First-principles data

Sc5Co4Ga [P4/mmm] | DFT-r2SCAN | incompressibility 95 GPa
NdTm3S6 [P21/m, monoclinic] | DFT-r2SCAN | incompressibility 81 GPa